Calculations on Ba₂CaF₁₂Ni₃ in R3̄m with r2SCAN+U yield a volume of the conventional unit cell (hexagonal axes) of 755.5 Å³, a number of atoms in the cell of 54 and a volume per atom of 13.99 Å³.

With r²SCAN, we obtain for dipotassium diselenide (KSe) in Immm a volume of the conventional unit cell of 295.7 Å³ and a number of atoms in the cell of 8.